crystal, symmetry, theory, remark, result
cubic PtGe, #198, vdW-DF-cx, -, unit cell volume (Z = 4) 131.4 Å³
Y4Au4Si3Ge, Cm, PET-OMAD-S (machine-learned potential), -, unit cell volume 478.1 Å³; number of atoms in the cell 24
PbBr2, P3m1, rVV10, -, unit cell volume (9 atoms) 319.3 Å³
monoclinic CsAlTe2, #15, r²SCAN+D3(BJ), -, unit cell volume 645.9 Å³; number of formula units Z 4
SrPtPoO6, P312, DFT-r2SCAN, -, unit cell volume (9 atoms) 135.0 Å³; volume per atom 15.00 Å³
trigonal GeSi3C3Sn, #156, PET-OMat-S (machine-learned potential), -, unit cell volume (8 atoms) 113.9 Å³; volume per atom 14.23 Å³
monoclinic EuAlF5, #15, DFT-r2SCAN, -, unit cell volume 410.2 Å³; number of atoms in the cell 28; volume per atom 14.65 Å³
CaSnSe2, P4/mmm, BEEF-vdW, -, unit cell volume 112.8 Å³; number of formula units Z 1; volume per atom 28.21 Å³
tetragonal Pt3Ge, #140, DFT-r2SCAN, -, unit cell volume 244.3 Å³; number of atoms in the cell 16
hexagonal HfSe, #187, BEEF-vdW, -, unit cell volume (Z = 1) 39.18 Å³
tetragonal V2MoAu, #123, PET-MAD-S 1.6 (machine-learned potential), -, unit cell volume 59.38 Å³; number of atoms in the cell 4
NaGe3SbTe5, Cm, r²SCAN+rVV10, -, unit cell volume 573.0 Å³; number of formula units Z 2
monoclinic Cd3AsI2Cl, #6, r²SCAN+rVV10, -, unit cell volume 229.2 Å³; number of atoms in the cell 7; volume per atom 32.75 Å³
Td-WSe2, -, r²SCAN+D3(BJ), -, unit cell volume 253.9 Å³; number of formula units Z 4
trigonal TaReS3Se, #156, PBE+D3(BJ), -, unit cell volume 221.1 Å³; number of atoms in the cell 12; volume per atom 18.43 Å³
rhombohedral ordered ZnS0.4Se0.2Te0.4, #160, DFT-r2SCAN, -, unit cell volume (hexagonal axes) 710.8 Å³; number of atoms in the cell 30
tetragonal MgSnO3, #99, PBEsol+U, -, unit cell volume 69.58 Å³; number of formula units Z 1
CuTaO3, R-3c, vdW-DF-cx, -, unit cell volume (hexagonal axes) 330.3 Å³; number of formula units Z 6
Li2Cr3NbO8, R-3m, DFT-PBE, not the ground state, unit cell volume (hexagonal axes) 450.7 Å³; number of formula units Z 3
monoclinic InTe, #12, r²SCAN+D3(BJ), -, unit cell volume (24 atoms) 857.0 Å³; volume per atom 35.71 Å³
orthorhombic Ru3Ni, #25, DFT-r2SCAN, -, unit cell volume (Z = 1) 51.56 Å³
tetragonal CsLi2F3, #139, PET-MAD-S 1.6+D3(BJ) (machine-learned potential), -, unit cell volume (12 atoms) 158.0 Å³; volume per atom 13.16 Å³
Hf2Bi, I4/mmm, r²SCAN+rVV10, -, unit cell volume 275.8 Å³; number of atoms in the cell 12
spinel MgY2S4, -, PET-OMat-S (machine-learned potential), -, unit cell volume (56 atoms) 1394 Å³
orthorhombic LaNi2Au3, #44, DFT-r2SCAN, -, unit cell volume (Z = 2) 210.4 Å³
triclinic CsInSn2Se6, #1, HSEsol, -, unit cell volume 318.3 Å³; number of atoms in the cell 10; volume per atom 31.83 Å³
IrRh2Al, P4/mmm, DFT-PBEsol, -, unit cell volume 54.33 Å³; number of atoms in the cell 4; volume per atom 13.58 Å³
tetragonal Sc2MnCo, #139, DFT-PBE, -, unit cell volume (Z = 2) 131.1 Å³; volume per atom 16.39 Å³
HgMn3S2Te2, Cm, DFT-r2SCAN, -, unit cell volume 857.7 Å³; number of formula units Z 4; volume per atom 26.80 Å³
Li3Sb, P63/mmc, HSE06+D3, -, unit cell volume (Z = 2) 141.0 Å³; volume per atom 17.62 Å³
trigonal LiNiSb2, #164, DFT-r2SCAN, -, unit cell volume 80.24 Å³; number of formula units Z 1; volume per atom 20.06 Å³
rhombohedral Hg2Cd3S4Te, #160, SOGGA, -, unit cell volume (hexagonal axes) 792.7 Å³; number of formula units Z 3